r²SCAN+rVV10 run on AlRh(BO3)2 (R-3) finished: total magnetic moment = 0.00 μB/formula unit
HSE06 run on PbNiO3 (R3c) finished: magnetic moment = 0.00 μB per formula unit
r2SCAN run on Mo2Co5Ir (Amm2) finished: magnetic moment per formula unit = 0.00 μB
r2SCAN run on SmRh6Ge4 (P-6m2) (remark: 4f moments left out) finished: net magnetic moment = 0.00 μB per formula unit
r2SCAN run on Tl3Cu2CdF9 (P-3m1) finished: magnetic moment = 2.00 μB per formula unit
r²SCAN+rVV10 run on LaSeBr (P2_1/c) finished: net magnetic moment = 0.00 μB/formula unit
r2SCAN run on HfZr2Si6 (Cmcm) finished: magnetic moment per formula unit = 0.00 μB
r2SCAN run on cubic perovskite SrNbO3 (Pm-3m) finished: total magnetic moment = 0.00 μB per formula unit
r2SCAN run on Fe3Ni2N (P4_132) finished: total magnetic moment per formula unit = 9.45 Bohr magnetons
r²SCAN+rVV10 run on AgInZrTe4 (C2/m) finished: total magnetic moment = 0.00 μB per formula unit
HSE06 run on La2Ni3MnSi4 (P-4m2) (remark: another spin order may be lower) finished: magnetic moment = 4.07 μB per formula unit
r²SCAN+D3(BJ) run on V2PtS4Se2 (P3m1) (remark: another spin order may be lower) finished: magnetic moment per formula unit = 2.13 μB